Computed values

With HSE06 hybrid DFT, we obtain for SmCoSe₂O₆Cl (space group P-1, #2) (remark: 4f moments left out) a largest sphere-integrated Co moment magnitude of 2.62 μB. Calculations on the Al (111)/Sb (0001) interface with r²SCAN+rVV10 yield a work of separation of 0.70 J m-2, a shortest nearest-neighbor distance across the interface of 2.78 Å and a contact potential difference V_CPD of -0.10 eV. Calculations on Sr5CaMg6 (space group Immm) with r2SCAN meta-GGA yield a σ_abs/V for a small spherical nanoparticle in water at λ = 400–700 nm of 35 μm²/μm³ and a σ_abs/V for a small spherical nanoparticle in water at λ = 700–1350 nm of 9.9 μm²/μm³. Calculations on Co₅NiTe₈ (space group F-43m, #216) with r2SCAN meta-GGA yield a Ni–Te nearest-neighbor distance of 2.47 Å and a Co–Te nearest-neighbor distance of 2.48 Å. Calculations on Bi₂CsF₇ (space group Cmmm, #65) with r²SCAN+D4 (remark: doubtful: it includes the strain energy of another functional's geometry) yield a ΔH_f of -2.75 eV atom⁻¹. With r²SCAN+rVV10, we obtain for ScAuCaTe₃ (space group Cmcm, #63) a mean atomic volume of 27.2 A^3/atom. With r2SCAN meta-GGA, we obtain for Au₁₁Sc₃ (space group Immm, #71) an intensity reflection coefficient at 450 nm of 45 %, an intensity reflection coefficient at 550 nm of 51 %, an intensity reflection coefficient at 633 nm of 58 % and an intensity reflection coefficient at 650 nm of 59 %. With r2SCAN meta-GGA, we obtain for Co₄NbTa (space group F-43m, #216) a bare Drude plasma energy of 3.04 eV, an energy of the lowest plasmon mode of 9.18 eV, a plasmonic figure of merit −ε′/ε″ at 633 nm of 0.08, an α_s (opaque sample) of 35 %, a luminous transmittance T_lum for a 10 nm thin film of 18 % and a mean imaginary part of the interband dielectric function from 800 to 2500 nm of 72. Calculations on C₁₁H₇N (space group P2₁, #4) (pressurized to 3 GPa) with N12-SX yield a calculated minimum direct band gap of 3.333 eV. Calculations on ZrNiAuIn (space group F-43m) with r2SCAN meta-GGA yield a Ni–In nearest-neighbor distance of 2.83 Å, a Zr–Au nearest-neighbor distance of 2.83 Å and a Zr–Ni nearest-neighbor distance of 2.83 Å. Calculations on CsLuO2 (space group P63/mmc) (on the lattice of RbLuO2) with HSE06+BSE yield an index of refraction at 589 nm (excitons included) of 2.069. With r²SCAN+U, we obtain for V₆CuO₁₅ (space group P1, #1) a N_v at 300 K of 9e+20 per cm³, a splitting between the top valence band and the next same-spin band of 0.04 eV and a depth of the opposite-spin valence-band top below the VBM of 0.09 eV.